Simulation summary

Task: estimate the DFT-PBEsol result for PdNiCuGa (space group I$\bar{4}$m2, no. 119).
Answer: (ρλ)_avg over directions 9.746 10⁻¹⁶ Ω m², bulk resistivity × MFP, basal plane 13.21 10⁻¹⁶ Ω m², c-axis resistivity–mean free path product 6.392 10⁻¹⁶ Ω m², Poisson's ratio (Voigt–Reuss–Hill average) 0.348, longitudinal wave velocity of the polycrystalline aggregate 5.208 km s⁻¹ and shear sound speed (polycrystalline) 2.516 km s⁻¹

Task: estimate the DFT-PBEsol result for LaPd$_2$Sn (space group R$\bar{3}$m, no. 166).
Answer: (ρλ)_avg over directions 11.22 10⁻¹⁶ Ω m², bulk resistivity × MFP, basal plane 10.10 10⁻¹⁶ Ω m², c-axis resistivity–mean free path product 14.45 10⁻¹⁶ Ω m², Poisson's ratio (Voigt–Reuss–Hill average) 0.333, longitudinal wave velocity of the polycrystalline aggregate 3.736 km s⁻¹ and shear sound speed (polycrystalline) 1.870 km s⁻¹